DFT results

Calculations on Pb substituting for Ga in Rh3NiGa2 in P4/mmm (1 in 8) with r2SCAN yield an average DOS within approximately ±0.4 eV of the Fermi level of 0.547 states/eV per atom, a degree of spin polarisation around E_F of -43.27 %, a total spin magnetic moment of the cell of 6.401 Bohr magnetons and a maximum local spin moment of 0.973 Bohr magnetons. With r²SCAN with HSE06 band edges, we obtain for Sn incorporated on the Ge sublattice (Sn_Ge) in Ge7Si25 in P1 (1a site at x = 1.0, y = 0.99, z = 0.25, growth conditions giving the lowest defect formation energy) a defect formation energy E^f for a mid-gap Fermi level of 0.53 eV. Calculations on LaBi2Sc3O9 in Cm with SevenNet-0+D3(BJ) (machine-learned potential) yield a volume of 13.5 Å3/atom. With TPSSh, we obtain for Ba5Sb2OSe in P4/mmm (constrained to the Ba5Bi2OSe lattice) a strong-absorption edge at α = 10 × 10⁴ cm⁻¹ of 1.964 eV, a 589 nm reflectivity of 28.75 %, a RI at 589 nm of 3.173, an optical extinction coefficient at a wavelength of 589 nm of 0.630, a RI at 193 nm of 1.510 and an optical extinction coefficient at a wavelength of 193 nm of 1.710. Calculations on YZn2Al2 in P4/nmm with PET-MAD-S 1.6 (machine-learned potential) yield an incompressibility of 82 GPa. Calculations on Zr2InSn in P4/mmm with r2SCAN yield an average DOS within approximately ±0.2 eV of the Fermi level of 0.484 states/eV per atom, an average Fermi velocity of 5.617 10⁵ m/s, a direction-averaged ω_p of 4.855 eV, a Drude ħω_p (ab-plane component) of 5.424 eV, a ρ × λ (directional average) of 13.77 10⁻¹⁶ Ω m² and a product of resistivity and electron mean free path in the ab plane of 11.48 10⁻¹⁶ Ω m². With r2SCAN, we obtain for SrCo2Ge2 in I4/mmm a Drude plasma frequency of 3.08 eV, a Fermi-surface rms average of v_F of 4.89 ×10⁵ m/s, a resistivity–mean free path product (ρλ) of 26.1 ×10⁻¹⁶ Ω m², a lowest Drude plasma frequency of 2.73 eV, a maximum plasma frequency of 3.70 eV and a figure of merit ρλ along the optimal transport axis of 19.8 ×10⁻¹⁶ Ω m². Calculations on RbKGeSeS2 in C2/m with r²SCAN+rVV10 yield a main component V_zz of the EFG tensor at Se of 40.4 ×10²¹ V/m² and a η of the EFG at Se of 0.08.